First-principles data

| Formula | Symmetry | Theory | Remark | Result |
|---|---|---|---|---|
| MoMn2Al5 | I4/mmm, tetragonal | hybrid DFT (HSE06) | doubtful | unit cell volume 236.4 Å³; number of formula units Z 2 |
| La4GeTe3 | Cmmm | r2SCAN+rVV10 | - | volume of the unit cell (Z = 2) 530.6 Å³; volume per atom 33.16 Å³ |
| Cs2InScS4 | P-3m1, trigonal | hybrid DFT (HSE06) | - | cell volume V (8 atoms) 210.6 Å³ |
| Ag2PdSe2 | Cmc21 | PET-OMat-S (machine-learned potential) | - | unit-cell volume 428.7 Å³; number of atoms in the cell 20 |
| MgCdS2 | P4/mmm, tetragonal | DFT (r2SCAN) | - | unit cell volume 76.58 Å³; number of formula units Z 1 |
| wolframite nickel tungstate | - | DFT (PBEsol) | - | unit cell volume (Z = 2) 125.1 Å³; volume per atom 10.43 Å³ |
| ordered NiGe0.5Si0.5 | Pmn2_1, orthorhombic | SevenNet-l3i5 (machine-learned potential) | - | unit cell volume 102.9 Å³; number of atoms in the cell 8 |
| CoFe2Si | Fm-3m, cubic | BEEF-vdW | - | unit cell volume 176.5 Å³; number of atoms in the cell 16 |
| geikielite (magnesium titanate) | R-3, rhombohedral | DFT (r2SCAN) | - | volume of the conventional unit cell (hexagonal axes, 30 atoms) 306.9 Å³; volume per atom 10.23 Å³ |
| AuAlSe2 | R-3m, rhombohedral | MS-PBEl | - | unit-cell volume (hexagonal axes) 279.1 Å³; number of atoms in the cell 12 |
| KLiBi2Al2Ta2O12 | I4mm | MACE-MPA-0+D3(BJ) (machine-learned potential) | - | volume of the conventional unit cell 480.4 Å³; number of formula units Z 2; volume per atom 12.01 Å³ |
| Ir4GeSi3 | R3, rhombohedral | DFT (PBEsol) | - | unit cell volume (hexagonal axes) 324.4 Å³; number of formula units Z 3; volume per atom 13.52 Å³ |
| Sr2MoOS3 | P1 | DFT (r2SCAN) | - | cell volume V 906.8 Å³; number of atoms in the cell 42; volume per atom 21.59 Å³ |
| hcp scandium | - | DFT (r2SCAN) | - | unit-cell volume 49.79 Å³; number of atoms in the cell 2; volume per atom 24.90 Å³ |
| GaPOSe3 | P1, triclinic | DFT (r2SCAN) | - | unit cell volume 145.9 Å³; number of formula units Z 1 |
| LaY2ScP4 | Imma, orthorhombic | DFT (PBEsol) | - | volume of the conventional unit cell (Z = 4) 713.8 Å³ |